DFT results

Crystal, Space group, Functional, "Energy to lift an f electron into the empty bands, in the Hubbard-I limit [eV]"
hexagonal Sm5CuPb3, "P63/mcm, hexagonal", PBEsol, 5.4